First-principles data

Compound	Symmetry	Method	Result	experimental value
Ba3GaPt3	C2/m, monoclinic	r2SCAN	energy above the ground-state hull 60 meV atom⁻¹; cohesive energy 4.56 eV/atom; electronic DOS g(E_F) 0.40 per eV per atom; Sommerfeld parameter γ from the bare DOS at E_F 6.58 mJ/(mol K²); volumetric mass density 8.91 g/cm^3; formation energy with SOC -0.799 eV/atom	-
I8Pu2RbSr	P2/m, monoclinic	r²SCAN+U	energy above the ground-state hull 41 meV atom⁻¹; electronic DOS g(E_F) 0.52 per eV per atom; Sommerfeld parameter γ from the bare DOS at E_F 14.8 mJ/(mol K²); volumetric mass density 4.79 g/cm^3; DOS at E_F with SOC 0.61 per eV per atom	-
Sr3Ca2Rh2	C2/m	r2SCAN	energy above the ground-state hull 52 meV atom⁻¹; cohesive energy 3.13 eV/atom; electronic DOS g(E_F) 0.50 per eV per atom; Sommerfeld parameter γ from the bare DOS at E_F 8.26 mJ/(mol K²); volumetric mass density 4.03 g/cm^3	-
trigonal thulium(III) hydride (TmH3)	-	r2SCAN	energy above the ground-state hull 0.0 meV atom⁻¹; electronic DOS g(E_F) 0.007 per eV per atom; Sommerfeld parameter γ from the bare DOS at E_F 0.064 mJ/(mol K²); volumetric mass density 8.05 g/cm^3	TmH3 (hexagonal, P-3c1): density 7.84 g/cm³
MgPd5Te	P4/mmm, tetragonal	r2SCAN	energy above the ground-state hull 0.0 meV atom⁻¹; cohesive energy 3.96 eV/atom; electronic DOS g(E_F) 0.31 per eV per atom; Sommerfeld parameter γ from the bare DOS at E_F 5.11 mJ/(mol K²); volumetric mass density 9.56 g/cm^3; formation energy with SOC -0.456 eV/atom	-
BiRhY	P-62m, hexagonal	r2SCAN	energy above the ground-state hull 26 meV atom⁻¹; cohesive energy 4.77 eV/atom; electronic DOS g(E_F) 0.51 per eV per atom; Sommerfeld parameter γ from the bare DOS at E_F 3.60 mJ/(mol K²); volumetric mass density 9.97 g/cm^3; formation energy with SOC -0.788 eV/atom	-
TiTa3Mo2	P4/mmm	r2SCAN	energy above the ground-state hull 42 meV atom⁻¹; cohesive energy 6.74 eV/atom; electronic DOS g(E_F) 1.04 per eV per atom; Sommerfeld parameter γ from the bare DOS at E_F 14.64 mJ/(mol K²); volumetric mass density 12.77 g/cm^3; formation energy with SOC -0.117 eV/atom	-
Ag2InLa3	P4/mmm, tetragonal	r2SCAN	energy above the ground-state hull 17 meV atom⁻¹; cohesive energy 3.71 eV/atom; electronic DOS g(E_F) 0.90 per eV per atom; Sommerfeld parameter γ from the bare DOS at E_F 12.72 mJ/(mol K²); volumetric mass density 7.17 g/cm^3	-